crystal, case, functional, remark, relative solute energy in bulk ScSi (solute in bulk Si taken as zero) [eV]
selenium replacing silicon at the interface between ScSi(010) and Si(001), areal density 1.69 × 10¹⁴ cm⁻², HSE06, a lone dopant may differ; an idealized interface; the same calculation in r2SCAN failed its lab check, -2.20